Calculations on Sr2MnWO6 (space group P21/c) with DFT-PBEsol (remark: not the ground state) yield an incompressibility of 119 GPa.

With DFT-r2SCAN, we obtain for the Co-Pt-Cu compound Co2Pt9Cu (space group P4/mmm) a nearest-neighbour Co–Pt distance of 2.72 angstrom, a nearest-neighbour Pt–Cu distance of 2.73 angstrom and a Pt–Pt nearest-neighbor distance of 2.73 angstrom.